Calculated properties

r2SCAN predicts that NbTh$_{2}$LaO$_{8}$ (space group No. 121) has a total spin moment of 0.00 μB per formula unit.

r²SCAN0 predicts that α-quartz BeF2 (space group P3121) has a total spin moment of 0.00 μB per formula unit.

r2SCAN gives Am$_{2}$RaCs$_{2}$O$_{7}$ (space group No. 139) a total spin moment of 0.00 μB per formula unit.

PBEsol predicts that Ti5Si3 (space group I4/mcm) has a total spin moment of 0.00 μB per formula unit.